DFT results

| Crystal | Symmetry | Theory | Remark | ΔHf [eV per atom] |
|---|---|---|---|---|
| ordered In0.75Al0.25Sb | P-43m | LDA | - | -0.13 |
| Cs3SrTlPb3 | C2/m | r2SCAN | - | -0.41 |
| Hf2ZrSnN | Cmcm | r2SCAN | - | -1.05 |
| Li2BaPt2 | P4/mmm | r2SCAN | - | -0.70 |
| TaGeSi | I4mm | PET-OMAD-S (machine-learned potential) | - | -0.35 |
| Ti2VC3 | I4/mmm | PBE | doubtful: it includes the strain energy of another functional's geometry | -0.72 |
| Si7C4N4 | P3m1 | r2SCAN | - | -0.66 |
| RaAuSi | P-6m2 | r2SCAN | - | -0.54 |
| Ba2OSe | P4/nmm | HSE06+D3 | - | -2.53 |
| Ti2AlB6 | R-3m | r2SCAN | - | -0.73 |
| CaAlSiO4(OH) | P212121 | r2SCAN | - | -2.94 |
| Na2In | Cmcm | r2SCAN+rVV10 | - | -0.16 |
| ordered Cs0.5Rb0.5CrCl3 | Cc | r2SCAN+rVV10 | - | -1.86 |
| BiIrS3 | Pnma | r2SCAN+rVV10 | - | -0.49 |
| NaCuMnO4 | Pm | r2SCAN+U | - | -1.51 |
| KSbF6 | R-3 | r2SCAN+rVV10 | - | -2.82 |
| Pb2(BO3)(IO3) | P3 | r2SCAN+rVV10 | - | -1.25 |
| MgPdTe | F-43m | r2SCAN | - | -0.74 |
| RbIr2P2 | I4/mmm | r2SCAN+rVV10 | - | -0.72 |
| ordered Ba0.5Ca0.5ZnSi | P-6m2 | r2SCAN | - | -0.47 |
| inverse perovskite Dy3InN | - | r2SCAN | - | -1.19 |
| Fe7Be5Si7 | I4mm | r2SCAN | - | -0.25 |
| W2Al3 | I4/mmm | PET-OMat-S (machine-learned potential) | - | 0.08 |
| NbSiBr7Cl | C2/m | r2SCAN+rVV10 | - | -1.02 |